Crystal; Symmetry; Method; Result
IrSn2; Fm-3m; DFT (r2SCAN); cell volume (12 atoms) 258.3 Å³
GdKSSe; R3m; DFT (r2SCAN); "cell volume V (hexagonal axes) 336.2 Å³; number of formula units Z 3"
Al3O14Si2TaZn3; P321; hybrid DFT (HSE06); "unit cell volume (Z = 1) 245.8 Å³; volume per atom 10.69 Å³"
manganese ferrite; Imma; r2SCAN+U; "cell volume (Z = 8) 619.9 Å³; volume per atom 11.07 Å³"
I6KLaNa2; R3; DFT-PBEsol; unit-cell volume (hexagonal axes, 30 atoms) 1262 Å³
Al2InP3; Cmc2_1; r2SCANh; "cell volume 527.8 Å³; number of atoms in the cell 24"
iron diboride; P6_3/mmc; DFT (r2SCAN); "unit-cell volume 45.54 Å³; number of atoms in the cell 6"
MgLuZn; P-62m; SevenNet-l3i5 (machine-learned potential); unit cell volume (Z = 3) 196.2 Å³
ScCu2Al; Fm-3m; DFT (LDA); cell volume V (Z = 4) 221.2 Å³
rocksalt terbium arsenide; -; DFT-PBEsol; "cell volume 191.0 Å³; number of formula units Z 4"
CdZnSeTe; R3m; DFT (LDA); conventional cell volume (hexagonal axes, 12 atoms) 320.7 Å³
K8SrCaW4ReO20(AsO4); P1; hybrid DFT (HSE06); unit cell volume (Z = 1) 680.8 Å³
TaW; Imma; EAM (force field); "cell volume 134.7 Å³; number of atoms in the cell 8"
LiBaF3; Pm-3m; MACE-MPA-0+D3(BJ) (machine-learned potential); "volume of the unit cell 64.15 Å³; number of formula units Z 1; volume per atom 12.83 Å³"
As4BeCd; Pc; r2SCAN+rVV10; "unit cell volume (12 atoms) 274.0 Å³; volume per atom 22.83 Å³"
F3RbV; P6_3/mmc; r2SCAN+U; "conventional cell volume 165.2 Å³; number of formula units Z 2; volume per atom 16.52 Å³"
AlGaZn4; Pmmm; r2SCAN+SOC; cell volume V (6 atoms) 91.20 Å³
AlLaO6Y2; Pmn2_1; DFT (r2SCAN); "unit-cell volume (Z = 2) 278.4 Å³; volume per atom 13.92 Å³"
CInV2; P6_3/mmc; mBEEF; "unit cell volume 105.3 Å³; number of formula units Z 2"
Ca2NiO6Sb; Fm-3m; BLYP; "conventional cell volume 490.8 Å³; number of formula units Z 4; volume per atom 12.27 Å³"
I2NTa; Imm2; r2SCAN+rVV10; "unit-cell volume 221.7 Å³; number of formula units Z 2"
Ag2BiIn5Ni2; P3m1; DFT (LDA); unit-cell volume (10 atoms) 201.5 Å³
CsBiGeS4; P21/c; r2SCAN+D4; "unit cell volume 806.7 Å³; number of atoms in the cell 28"
InAsOF5; C2/m; DFT-PBEsol; "unit-cell volume 473.8 Å³; number of atoms in the cell 32; volume per atom 14.81 Å³"